Task: estimate the r2SCAN+U result for AlCr6Rh3O24 (space group R3).
Answer: volume of the conventional unit cell (hexagonal axes) 1464 Å³ and number of atoms in the cell 102

Task: estimate the GFN1-xTB (tight binding) result for Ge3Sn (space group Cm).
Answer: unit cell volume 417.5 Å³, number of formula units Z 4 and volume per atom 26.09 Å³

Q: What does GGA-PBEsol give for PtMn (space group Pm-3m) (remark: not the ground state)?
A: The unit cell volume (Z = 1) is 29.13 Å³.

Q: What does r²SCAN give for Cu4Al (space group P213)?
A: The unit cell volume (Z = 4) is 244.2 Å³.

Task: estimate the GGA-PBEsol result for Cu2PtNi (space group Pmmm).
Answer: unit-cell volume (4 atoms) 48.53 Å³

Task: estimate the GGA-PBEsol result for HfWO4 (space group P4/nmm).
Answer: cell volume V 121.9 Å³, number of atoms in the cell 12 and volume per atom 10.16 Å³

Task: estimate the r²SCAN result for ZrTaZn4 (space group F-43m).
Answer: unit-cell volume (24 atoms) 372.7 Å³

Q: What does EAM (force field) give for NiPtAl4 (space group P4/mmm)?
A: The unit cell volume is 101.4 Å³, the number of atoms in the cell is 6 and the volume per atom is 16.91 Å³.